Simulation summary

Compound, Space group, System, Method, Remark, Result
Ba2TiO4 (dibarium titanate), #14, "O vacancy, atomic position 4e: 0.33, 0.24, 0.81", DFT-HSE06, -, "spectral width of the emission at T = 300 K (h⁺ capture, initial q = +1) 0.78 eV"
Mg3HgSe4, #215, Li replacing Hg, r2SCAN+rVV10 with HSE06 band edges, further charges may be stable, full width at half maximum of the emission band at 300 K for electron capture at charge 0 0.45 eV
CaZrSi2O7, C2, La on Ca's site, r2SCAN with HSE06 band edges, further charges may be stable, "spectral width of the emission at T = 300 K (h⁺ capture, initial q = 0) 0.76 eV"
MgGa2O4 (magnesium gallium oxide), #91, "N replacing O, Wyckoff position 8d at (0.26, 0.49, 0.99)", r2SCAN with HSE06 band edges, -, "spectral width of the emission at T = 300 K (h⁺ capture, initial q = -1) 0.65 eV"